DFT results

Within r2SCAN+rVV10, K8Li6Be6GeF30 [P3, no. 143] is found to have a total spin moment of 0.00 μB per formula unit.
CaZn2P2 [P-3m1, no. 164] was studied in r²SCAN, where its total spin moment equals 0.00 μB per formula unit.
SrS3O9 [C2, no. 5] was studied in HSE, where its total spin moment equals 0.00 μB per formula unit.
Within r2SCAN+rVV10, magnesium wolframate [C2/m, no. 12] is found to have a total spin moment of 0.00 μB per formula unit.
tetrataenite (FeNi) was studied in r²SCAN, where its total spin moment equals 3.51 μB per formula unit.
Within DFT-LDA, MnTe5 [Cmmm, no. 65] (remark: not the ground state) is found to have a total spin moment of 3.6 μB per formula unit.
Within r²SCAN, Co6ZnP4 [P-6m2, no. 187] is found to have a total spin moment of 1.93 μB per formula unit.
LaMnHfO5 [P1, no. 1] was studied in r2SCAN+U, where its total spin moment equals 0.00 μB per formula unit.
Within r2SCANh, Sr16Ge15MoO48 [Fm-3m, no. 225] (remark: the magnetic order is undecided) is found to have a total spin moment of 2.00 μB per formula unit.
V3Ga2N [P4132] was studied in r²SCAN, where its total spin moment equals 0.00 μB per formula unit.
Within r²SCAN, LuHfN [P3m1, no. 156] is found to have a total spin moment of 0.25 μB per formula unit.
CeFe3B2 [Cmmm] was studied in r²SCAN, where its total spin moment equals 2.71 μB per formula unit.